Computed values

Ti<sub>2</sub>GaN MAX phase by PBEsol, at 300 K with vibrations, on the crystal relaxed again in that → volume of the unit cell 102.3 Å³, number of formula units Z 2, volume per atom 12.79 Å³
Fe<sub>4</sub>Ni<sub>3</sub> in P-1, #2 by r²SCAN → volume of the conventional unit cell 158.2 Å³, number of formula units Z 2, volume per atom 11.30 Å³
SrLaAuSTe<sub>2</sub> in Cmcm, #63 by PET-OMat-S (machine-learned potential) → unit cell volume (24 atoms) 708.9 Å³
Ba<sub>3</sub>Rh<sub>6</sub>Zn<sub>2</sub>Cd in C2/m, #12 by HISS → volume of the conventional unit cell (Z = 2) 576.7 Å³
RbZn<sub>3</sub>F<sub>9</sub> in P6/mmm, #191 by r²SCAN → unit cell volume (13 atoms) 180.2 Å³
Cd<sub>8</sub>S<sub>4</sub>Te<sub>3</sub>Se in P3m1, #156 by GGA-PBE → volume of the unit cell (16 atoms) 482.8 Å³
Co<sub>2</sub>WCl<sub>7</sub> in P2/c, #13 by r2SCAN+U → unit cell volume 555.4 Å³, number of atoms in the cell 20
V12FeSi3 in Pmmm by r²SCAN → unit cell volume 203.0 Å³, number of formula units Z 1, volume per atom 12.69 Å³
ZnCrF<sub>4</sub> in P2<sub>1</sub>/c, #14 by r2SCAN+U → conventional cell volume (Z = 12) 882.0 Å³, volume per atom 12.25 Å³
ZnMoO<sub>2</sub> in R-3m, #166 by r2SCAN+U → unit cell volume (hexagonal axes, Z = 3) 161.4 Å³
Au<sub>3</sub>In in I4/mmm, #139 by r²SCAN → conventional cell volume 147.0 Å³, number of atoms in the cell 8
Rb<sub>2</sub>AgGaI<sub>6</sub> in P2<sub>1</sub>/c, #14 by r2SCAN+rVV10 → cell volume V 742.4 Å³, number of formula units Z 2
HfTiNbC<sub>3</sub> in I4mm, #107 by MS-PBEl → cell volume V (12 atoms) 135.8 Å³
CaMoO<sub>4</sub> in P4/nbm, #125 by PET-OMat-S (machine-learned potential) → cell volume (Z = 2) 160.4 Å³
Hf2ZrCN2 in P3m1 by r²SCAN → cell volume V (Z = 1) 72.61 Å³
MgGaAlS<sub>3</sub>Te in P1, #1 by PBEsol+D3(BJ) → unit cell volume 162.9 Å³, number of formula units Z 1